Simulation summary

Calculations on ScPt5Sb (space group #123) with HSE06 yield a calculated band gap of 0.00 eV.
Calculations on the (001) surface plane of RuRh2 (space group #139) (slab thickness = 5.7 Å) with HISS yield a work function Φ of 4.45 eV.
Calculations on InTa2Te4 (space group Imm2) with r²SCAN+rVV10 yield a real dielectric function ε_1(633 nm) of 15 and an Im(ε) at 633 nm of 9.0.
Calculations on S on the Zn site (SZn) in ordered ZnSe0.75S0.25 (space group #215) with HSE06 (remark: further charges may be stable) yield a (2+/+) defect level above the top of the valence band of 0.07 eV, a (2+/+) defect level below the bottom of the conduction band of 2.51 eV, a (+/0) defect level above the top of the valence band of 0.47 eV, a donor ionization energy (+/0) of 2.12 eV, a (0/2-) defect level above the top of the valence band of 1.74 eV and a (0/2-) defect level below the bottom of the conduction band of 0.84 eV.
Calculations on La2Rh2Bi (space group #127) with r²SCAN yield a K_0 of 88 GPa.
Calculations on AuTa2S4 (space group #44) with r²SCAN (remark: metallic, and in good metals electrons carry most of the heat) yield a B/G of 2.56, a longitudinal acoustic velocity of 3.84 km/s, a v_t of 1.95 km/s, a v_m of 2.18 km/s, a θ_Debye of 234 K and a minimum lattice thermal conductivity of 0.56 W/m·K.
Calculations on ordered In0.5Ga0.5Sb2 (space group #8) with r²SCAN+rVV10 yield a theoretical density of 5.95 g/cm³, a signed distance to the hull of all other phases (positive above) of 26 meV atom⁻¹, a cohesion energy of 2.92 eV/atom and a density of states at the Fermi level of 0.09 per eV per atom.
Calculations on Pm-3m HoTl(110) on Im-3m V(110) with r²SCAN+rVV10 yield a work of separation of 2.96 J m⁻², a minimum atom–atom distance between film and substrate of 2.74 Å and a work function difference (film minus the substrate) of -1.14 eV.
With r²SCAN, we obtain for MgRuPtSn (space group #47) a modulus of rigidity of 74.7 GPa, a Young's modulus of elasticity of 195 GPa, a Poisson ratio (ν) of 0.30, a theoretical density of 11.4 g/cm³ and a K of 166 GPa.
With PBEsol, we obtain for ScPdAs (space group #62) an isotropic shear modulus μ (Hill approximation) of 65.19 GPa, a VRH-averaged elastic modulus E of 168.8 GPa, a highest Gamma-point phonon wavenumber of the calculated cell of 268.4 cm^-1, a Poisson's ratio from the Hill-averaged bulk and shear moduli of 0.295, an aggregate compressional wave velocity V_P of 5.447 km/s and a v_t (polycrystal) of 2.939 km/s.
Calculations on Ni3P2Se8 (space group #164) (at a temperature of 300 K) with r²SCAN+rVV10 yield a 100 × F_cubic/F_harmonic at classical thermal displacements of 20, a 100 × τ_4ph⁻¹/τ_total⁻¹ for heat-carrying modes of 6 and a percentage of lattice thermal conductivity from wave-like tunnelling of 5.
Calculations on CuAgNi2Al2 (space group #38) with MACE-MPA-0 (machine-learned potential) (remark: doubtful: it relaxed to a cell whose proportions differ from the given one's by over 8%) yield an average volume per atom of 13.1 A^3/atom.
With r²SCAN, we obtain for CaMgSn (space group #189) (at a temperature of 600 K) a lattice contribution to the thermal conductivity parallel to a of 1.6 W/m·K, a LTC along the b-axis of 1.6 W/m·K and a lattice thermal conductivity along the c axis of 1.9 W/m·K.
With r²SCAN with hybrid band edges, we obtain for an amorphous Ca0.9B0.1O1.05 gate dielectric on GaN (remark: a learned potential made the glass) a hole barrier from the semiconductor into the insulator of 0.541 eV.
Calculations on LuNi (space group Pnma) with r²SCAN yield a theoretical density of 10.53 g/cm³, a signed distance to the hull of all other phases (positive above) of -48 meV atom⁻¹, a cohesion energy of 4.94 eV/atom and a density of states at the Fermi level of 0.58 per eV per atom.
With r²SCAN+rVV10, we obtain for Ag3SbSe4 (space group I-42m) a principal EFG component V_zz at the Sb site of 0.63 ×10²¹ V/m², an EFG asymmetry parameter η at the Sb site of 0.00, a magnitude of e²qQ/h at the Sb site of 8.25 MHz, a highest-frequency Sb NQR line of 2.48 MHz, a principal EFG component V_zz at the Se site of 39.4 ×10²¹ V/m² and an EFG asymmetry parameter η at the Se site of 0.06.